Crystal  Space group  Functional  Result
MnNiZnGa  No. 216  r²SCAN  ωp 6.37 eV; Fermi-surface rms average of vF 7.20 ×10⁵ m/s; ρ·λ 10.4 ×10⁻¹⁶ Ω m²; current spin polarization 74 %
Ba8Sr2Zn  Immm  r²SCAN  ωp 1.30 eV; Fermi-surface rms average of vF 2.22 ×10⁵ m/s; ρ·λ 71.8 ×10⁻¹⁶ Ω m²; minimum plasma energy ħω_p 0.83 eV; largest principal value of ωp 1.53 eV; resistivity × MFP along the best axis 54.2 ×10⁻¹⁶ Ω m²
HfZrAu2Ga2  P-6m2  r²SCAN  ωp 2.47 eV; Fermi-surface rms average of vF 3.57 ×10⁵ m/s; ρ·λ 36.9 ×10⁻¹⁶ Ω m²; minimum plasma energy ħω_p 2.12 eV; largest principal value of ωp 2.63 eV; resistivity × MFP along the best axis 33.8 ×10⁻¹⁶ Ω m²
Mg2PdAu8  C2/m  r²SCAN  ωp 6.39 eV; Fermi-surface rms average of vF 10.1 ×10⁵ m/s; ρ·λ 12.7 ×10⁻¹⁶ Ω m²; minimum plasma energy ħω_p 5.99 eV; largest principal value of ωp 6.68 eV; resistivity × MFP along the best axis 12.0 ×10⁻¹⁶ Ω m²
Sr2ZrIrO6  No. 225  r²SCAN  ωp 2.20 eV; Fermi-surface rms average of vF 2.92 ×10⁵ m/s; ρ·λ 30.9 ×10⁻¹⁶ Ω m²; current spin polarization -100 %
La2C  No. 166  r2SCAN+rVV10  ωp 3.55 eV; Fermi-surface rms average of vF 4.80 ×10⁵ m/s; ρ·λ 19.3 ×10⁻¹⁶ Ω m²; minimum plasma energy ħω_p 2.58 eV; largest principal value of ωp 3.95 eV; resistivity × MFP along the best axis 15.9 ×10⁻¹⁶ Ω m²
RhPt5  P4/mmm  r²SCAN  ωp 6.40 eV; Fermi-surface rms average of vF 3.98 ×10⁵ m/s; ρ·λ 5.54 ×10⁻¹⁶ Ω m²; minimum plasma energy ħω_p 5.49 eV; largest principal value of ωp 6.81 eV; resistivity × MFP along the best axis 4.80 ×10⁻¹⁶ Ω m²
Y8SbAs3Te4  No. 166  r2SCAN+rVV10  ωp 3.49 eV; Fermi-surface rms average of vF 5.97 ×10⁵ m/s; ρ·λ 25.4 ×10⁻¹⁶ Ω m²; minimum plasma energy ħω_p 2.82 eV; largest principal value of ωp 3.78 eV; resistivity × MFP along the best axis 21.8 ×10⁻¹⁶ Ω m²
LaMg9Al3  C2/m  r²SCAN  ωp 4.08 eV; Fermi-surface rms average of vF 6.09 ×10⁵ m/s; ρ·λ 19.6 ×10⁻¹⁶ Ω m²; minimum plasma energy ħω_p 3.33 eV; largest principal value of ωp 5.13 eV; resistivity × MFP along the best axis 13.4 ×10⁻¹⁶ Ω m²
Zr3MnCo7Ir  No. 160  r²SCAN  ωp 2.53 eV; Fermi-surface rms average of vF 2.04 ×10⁵ m/s; ρ·λ 17.6 ×10⁻¹⁶ Ω m²; minimum plasma energy ħω_p 2.26 eV; largest principal value of ωp 2.66 eV; resistivity × MFP along the best axis 16.6 ×10⁻¹⁶ Ω m²
Sc10C3Bi4  No. 139  r²SCAN  ωp 2.94 eV; Fermi-surface rms average of vF 3.08 ×10⁵ m/s; ρ·λ 18.6 ×10⁻¹⁶ Ω m²; minimum plasma energy ħω_p 1.74 eV; largest principal value of ωp 3.39 eV; resistivity × MFP along the best axis 14.1 ×10⁻¹⁶ Ω m²
Zr4Mo2Sn3C3  No. 15  r²SCAN  ωp 3.09 eV; Fermi-surface rms average of vF 3.47 ×10⁵ m/s; ρ·λ 19.9 ×10⁻¹⁶ Ω m²; minimum plasma energy ħω_p 1.88 eV; largest principal value of ωp 3.66 eV; resistivity × MFP along the best axis 14.7 ×10⁻¹⁶ Ω m²
CuPtTe4  No. 10  r2SCAN+rVV10  ωp 3.84 eV; Fermi-surface rms average of vF 5.30 ×10⁵ m/s; ρ·λ 19.2 ×10⁻¹⁶ Ω m²; minimum plasma energy ħω_p 2.68 eV; largest principal value of ωp 4.82 eV; resistivity × MFP along the best axis 14.1 ×10⁻¹⁶ Ω m²
NdPd3S4  No. 223  r²SCAN  ωp 2.41 eV; Fermi-surface rms average of vF 2.86 ×10⁵ m/s; ρ·λ 28.4 ×10⁻¹⁶ Ω m²
Rh3AgIn4  No. 166  r²SCAN  ωp 4.35 eV; Fermi-surface rms average of vF 6.36 ×10⁵ m/s; ρ·λ 17.4 ×10⁻¹⁶ Ω m²; minimum plasma energy ħω_p 2.81 eV; largest principal value of ωp 4.94 eV; resistivity × MFP along the best axis 13.7 ×10⁻¹⁶ Ω m²
CuZnGa  No. 216  r²SCAN  ωp 9.55 eV; Fermi-surface rms average of vF 13.2 ×10⁵ m/s; ρ·λ 7.23 ×10⁻¹⁶ Ω m²
Hf4AgZn  P4/mmm  r²SCAN  ωp 3.18 eV; Fermi-surface rms average of vF 3.92 ×10⁵ m/s; ρ·λ 20.7 ×10⁻¹⁶ Ω m²; minimum plasma energy ħω_p 2.47 eV; largest principal value of ωp 3.48 eV; resistivity × MFP along the best axis 17.8 ×10⁻¹⁶ Ω m²
AgPdTe3  No. 2  r2SCAN+rVV10  ωp 2.78 eV; Fermi-surface rms average of vF 4.55 ×10⁵ m/s; ρ·λ 32.0 ×10⁻¹⁶ Ω m²; minimum plasma energy ħω_p 1.77 eV; largest principal value of ωp 4.08 eV; resistivity × MFP along the best axis 16.4 ×10⁻¹⁶ Ω m²
YZr7  No. 225  r²SCAN  ωp 5.57 eV; Fermi-surface rms average of vF 4.40 ×10⁵ m/s; ρ·λ 7.35 ×10⁻¹⁶ Ω m²
Ba3Co4Ga4  I-42m  r²SCAN  ωp 1.54 eV; Fermi-surface rms average of vF 1.77 ×10⁵ m/s; ρ·λ 40.0 ×10⁻¹⁶ Ω m²; minimum plasma energy ħω_p 1.19 eV; largest principal value of ωp 1.68 eV; resistivity × MFP along the best axis 33.2 ×10⁻¹⁶ Ω m²
Li2ZnSi  No. 194  r²SCAN  ωp 2.95 eV; Fermi-surface rms average of vF 7.74 ×10⁵ m/s; ρ·λ 44.5 ×10⁻¹⁶ Ω m²; minimum plasma energy ħω_p 1.74 eV; largest principal value of ωp 3.40 eV; resistivity × MFP along the best axis 33.2 ×10⁻¹⁶ Ω m²
MgCu2-type SrAl2  Fd-3m  r²SCAN  ωp 5.39 eV; Fermi-surface rms average of vF 7.76 ×10⁵ m/s; ρ·λ 13.4 ×10⁻¹⁶ Ω m²
TiRhCu  No. 15  r²SCAN  ωp 3.19 eV; Fermi-surface rms average of vF 3.58 ×10⁵ m/s; ρ·λ 18.8 ×10⁻¹⁶ Ω m²; minimum plasma energy ħω_p 2.75 eV; largest principal value of ωp 3.54 eV; resistivity × MFP along the best axis 16.1 ×10⁻¹⁶ Ω m²
Sc2Rh5Sn  No. 55  r²SCAN  ωp 3.05 eV; Fermi-surface rms average of vF 2.75 ×10⁵ m/s; ρ·λ 16.4 ×10⁻¹⁶ Ω m²; minimum plasma energy ħω_p 2.84 eV; largest principal value of ωp 3.15 eV; resistivity × MFP along the best axis 15.0 ×10⁻¹⁶ Ω m²
Y4ZrRh5  No. 123  r²SCAN  ωp 3.98 eV; Fermi-surface rms average of vF 4.84 ×10⁵ m/s; ρ·λ 16.7 ×10⁻¹⁶ Ω m²; minimum plasma energy ħω_p 3.52 eV; largest principal value of ωp 4.77 eV; resistivity × MFP along the best axis 13.2 ×10⁻¹⁶ Ω m²
HfTi2Ga4  I4/mmm  r²SCAN  ωp 3.96 eV; Fermi-surface rms average of vF 4.03 ×10⁵ m/s; ρ·λ 13.5 ×10⁻¹⁶ Ω m²; minimum plasma energy ħω_p 3.33 eV; largest principal value of ωp 5.00 eV; resistivity × MFP along the best axis 9.01 ×10⁻¹⁶ Ω m²
Ti2FeCo3  R-3m  r²SCAN  ωp 3.51 eV; Fermi-surface rms average of vF 2.46 ×10⁵ m/s; ρ·λ 12.2 ×10⁻¹⁶ Ω m²; minimum plasma energy ħω_p 3.41 eV; largest principal value of ωp 3.56 eV; resistivity × MFP along the best axis 12.0 ×10⁻¹⁶ Ω m²
Ba2Zn4Al3Sn  No. 115  r²SCAN  ωp 4.70 eV; Fermi-surface rms average of vF 7.08 ×10⁵ m/s; ρ·λ 16.6 ×10⁻¹⁶ Ω m²; minimum plasma energy ħω_p 3.51 eV; largest principal value of ωp 5.19 eV; resistivity × MFP along the best axis 13.5 ×10⁻¹⁶ Ω m²
PrIr4B4  P42/n  r²SCAN  ωp 2.41 eV; Fermi-surface rms average of vF 3.33 ×10⁵ m/s; ρ·λ 30.5 ×10⁻¹⁶ Ω m²; minimum plasma energy ħω_p 1.67 eV; largest principal value of ωp 3.44 eV; resistivity × MFP along the best axis 16.7 ×10⁻¹⁶ Ω m²
YAgPd6O8  No. 200  r²SCAN  ωp 1.05 eV; Fermi-surface rms average of vF 1.74 ×10⁵ m/s; ρ·λ 84.6 ×10⁻¹⁶ Ω m²
La2NiIr3Si4  No. 115  r²SCAN  ωp 3.82 eV; Fermi-surface rms average of vF 4.17 ×10⁵ m/s; ρ·λ 15.7 ×10⁻¹⁶ Ω m²; minimum plasma energy ħω_p 1.99 eV; largest principal value of ωp 4.46 eV; resistivity × MFP along the best axis 11.9 ×10⁻¹⁶ Ω m²
Mg2Pd2Al  No. 71  r²SCAN  ωp 6.68 eV; Fermi-surface rms average of vF 9.19 ×10⁵ m/s; ρ·λ 10.9 ×10⁻¹⁶ Ω m²; minimum plasma energy ħω_p 4.81 eV; largest principal value of ωp 8.31 eV; resistivity × MFP along the best axis 7.36 ×10⁻¹⁶ Ω m²